Calculations on ordered Mg0.5Zn0.5SnSb2 (space group I-4) with AM05 (remark: doubtful: the gap is so narrow that the bands may be crossed or inverted) yield a calculated lowest direct band-gap energy E_dir of 0.025 eV.
Calculations on Gd3AlC (space group Pm-3m) with r2SCAN yield a root-mean-square displacement of Gd along one axis at 0 K of 0.037 Å, a root-mean-square displacement of Al along one axis at 0 K of 0.061 Å and a root-mean-square displacement of C along one axis at 0 K of 0.062 Å.
With r2SCAN, we obtain for the palladium platinum antimonide Pd4Pt7Sb (space group C2/m) a DOS at E_F with SOC of 1.18 per eV per atom.
Calculations on a dilute Al solute in B2 FeRh (space group Pm-3m) with r2SCAN (remark: it replaces Fe) yield a solution enthalpy at the solid solubility limit of 0.09 eV and a solute relaxation volume of -0.6 Å³ per solute atom.
Calculations on intermetallic CaNiRhGa2 (space group I-4m2) with r2SCAN yield a ħω_p (intraband, unscreened) of 4.62 eV, a minimum unscreened plasma energy over polarizations of 4.23 eV, an energy of the lowest plasmon mode of 13.62 eV, a Q_LSP (−ε′/ε″) at 633 nm of 0.33, a fraction of incident sunlight absorbed by an opaque specimen of 39 % and a luminous transmittance of a 10 nm thick film of 29 %.
With r2SCAN, we obtain for HfZr2Ni3PdAs4 (space group Pm) an average Hf Bader charge of 1.61 e, an average Zr Bader charge of 1.65 e, an average Ni Bader charge of -0.17 e, an average Pd Bader charge of -0.50 e and an average As Bader charge of -0.97 e.
Calculations on MgAl2SiN4 (space group Pc) with DD-RSH-CAM yield a calculated electronic band gap of 6.32 eV.
With r2SCAN, we obtain for ThTiPt4Al2 (space group R-3m) a magnitude of e²qQ/h at the Ti site of 12.7 MHz, a highest Ti NQR frequency of 2.73 MHz, a principal EFG component V_zz at the Al site of 1.29 ×10²¹ V/m², an Al-site field-gradient asymmetry parameter of 0.00, a magnitude of e²qQ/h at the Al site of 4.58 MHz and a highest Al NQR frequency of 1.37 MHz.
Calculations on Ba2PbB6O12 (space group R-3c) (at a temperature of 300 K) with r2SCAN yield a median phonon group velocity (heat-carrying modes) of 2.1 km s⁻¹.
Calculations on the lanthanum silver aluminum germanide La2AgAl4Ge3 (space group P-4m2) with r2SCAN yield a reflectivity at 450 nm of 54 %, a reflectivity at 550 nm of 57 %, a reflectivity at 633 nm of 63 % and a reflectivity at 650 nm of 64 %.
Calculations on K2Sb4S7 (space group C2/c) with HSE06 yield a calculated smallest direct gap of 2.31 eV, a calculated fundamental gap including spin–orbit effects of 2.06 eV and a calculated lowest direct energy gap with spin–orbit effects of 2.29 eV.
Calculations on the barium copper oxide Ba2Cu2O5 (space group Pna2_1) with r2SCAN yield a largest longitudinal piezoelectric stress constant of 0.26 C m⁻², a maximum longitudinal piezoelectric strain constant of 1.5 pC/N, a maximum piezoelectric strain constant in shear of 4.1 pC/N, a hydrostatic piezoelectric strain coefficient (magnitude) of 4.3 pC/N, a highest longitudinal piezoelectric coefficient g of 17.4 mV m/N and a highest thickness coupling coefficient k_t² of 0.6 %.
With r2SCAN+rVV10, we obtain for a (001) slab of orthorhombic SiP (space group Cmc2_1) (P-terminated, with 2 P beneath, from the bulk band edges) a surface electron affinity χ of 4.08 eV.
With r2SCAN+D3(BJ)-ATM, we obtain for intermetallic Nb8Au (space group I4/mmm) a D(E) averaged from about 0.2 eV below to about 0.2 eV above E_F of 0.844 states/eV per atom.
With a hydrogen-like model (on r2SCAN+rVV10's band mass), we obtain for aluminum on the silicon site in Ag2HgSiTe2Se2 (space group C2) (remark: a hydrogen-like estimate) an acceptor charge transition level referenced to the VBM of 0.03 eV and a deepest defect energy level (above the VBM or below the CBM, whichever is closer) of 0.03 eV.
With r2SCAN, we obtain for a (001) slab of intermetallic GdAl (space group Cmcm) (Gd2Al-terminated, with Al beneath and, on the other side, Al-terminated, with Gd2Al beneath) an average surface energy of 1.21 J/m2 and an average tensile surface stress (τ_11 + τ_22)/2 of 0.5 N/m.